Calculations on tetragonal Co₃Ni₁₂Ga [P4/mmm, #123] with DFT (r2SCAN) yield a 3d-projected local density of states at the Fermi level per eV per cobalt atom of 1.30, a 3d-projected local density of states at the Fermi level per eV per nickel atom of 0.74, a 4s-projected local density of states at the Fermi level per eV per gallium atom of 0.055 and a 4p-projected local density of states at the Fermi level per eV per gallium atom of 0.17.
Calculations on monoclinic Tl₂SrV₃F₁₂ [C2/m, #12] with r2SCAN+U yield a 6s-projected local density of states at the Fermi level per eV per thallium atom of 0.00, a 6p-projected local density of states at the Fermi level per eV per thallium atom of 0.012, a 4d-projected local density of states at the Fermi level per eV per strontium atom of 0.008, a 3d-projected local density of states at the Fermi level per eV per vanadium atom of 1.10 and a 2p-projected local density of states at the Fermi level per eV per fluorine atom of 0.032.
With DFT (r2SCAN), we obtain for orthorhombic Mo₂NiRh [Pmmn, #59] a 4d-projected local density of states at the Fermi level per eV per molybdenum atom of 0.68, a 3d-projected local density of states at the Fermi level per eV per nickel atom of 0.42 and a 4d-projected local density of states at the Fermi level per eV per rhodium atom of 0.46.
With DFT (r2SCAN), we obtain for Nb5Ni4As4 [I4/m] a 4d-projected local density of states at the Fermi level per eV per niobium atom of 0.65, a 3d-projected local density of states at the Fermi level per eV per nickel atom of 0.56, a 4s-projected local density of states at the Fermi level per eV per arsenic atom of 0.014 and a 4p-projected local density of states at the Fermi level per eV per arsenic atom of 0.099.
With DFT (r2SCAN), we obtain for orthorhombic Y₃Pd₃Zn₈ [Immm, #71] a 4d-projected local density of states at the Fermi level per eV per yttrium atom of 0.86, a 4d-projected local density of states at the Fermi level per eV per palladium atom of 0.15 and a 3d-projected local density of states at the Fermi level per eV per zinc atom of 0.009.
Calculations on orthorhombic ZrNbSb [Pnma, #62] with DFT (r2SCAN) yield a 4d-projected local density of states at the Fermi level per eV per zirconium atom of 0.63, a 4d-projected local density of states at the Fermi level per eV per niobium atom of 0.57, a 5s-projected local density of states at the Fermi level per eV per antimony atom of 0.009 and a 5p-projected local density of states at the Fermi level per eV per antimony atom of 0.079.
With DFT (r2SCAN), we obtain for tetragonal ScTi₂Co₂ [P4/mbm, #127] a 3d-projected local density of states at the Fermi level per eV per scandium atom of 0.91, a 3d-projected local density of states at the Fermi level per eV per titanium atom of 0.88 and a 3d-projected local density of states at the Fermi level per eV per cobalt atom of 0.50.
Calculations on Sr2Mg15Ag2 [R-3m] with DFT (r2SCAN) yield a 4d-projected local density of states at the Fermi level per eV per strontium atom of 1.22 and a 4d-projected local density of states at the Fermi level per eV per silver atom of 0.030.
Calculations on AgAu12In6 [P-1] with DFT (r2SCAN) yield a 4d-projected local density of states at the Fermi level per eV per silver atom of 0.072, a 5d-projected local density of states at the Fermi level per eV per gold atom of 0.086, a 5s-projected local density of states at the Fermi level per eV per indium atom of 0.16 and a 5p-projected local density of states at the Fermi level per eV per indium atom of 0.36.
Calculations on BaRhSnGe [P4/nmm] with DFT (r2SCAN) yield a 5d-projected local density of states at the Fermi level per eV per barium atom of 0.33, a 4d-projected local density of states at the Fermi level per eV per rhodium atom of 0.18, a 5s-projected local density of states at the Fermi level per eV per tin atom of 0.058, a 5p-projected local density of states at the Fermi level per eV per tin atom of 0.67, a 4s-projected local density of states at the Fermi level per eV per germanium atom of 0.007 and a 4p-projected local density of states at the Fermi level per eV per germanium atom of 0.22.
Calculations on monoclinic Pd₆ZnAs₂ [C2/m, #12] with DFT (r2SCAN) yield a 4d-projected local density of states at the Fermi level per eV per palladium atom of 0.31, a 3d-projected local density of states at the Fermi level per eV per zinc atom of 0.009, a 4s-projected local density of states at the Fermi level per eV per arsenic atom of 0.11 and a 4p-projected local density of states at the Fermi level per eV per arsenic atom of 0.45.
Calculations on monoclinic Mg₆Pt₅Ag [P2/m, #10] with DFT (r2SCAN) yield a 5d-projected local density of states at the Fermi level per eV per platinum atom of 0.12 and a 4d-projected local density of states at the Fermi level per eV per silver atom of 0.036.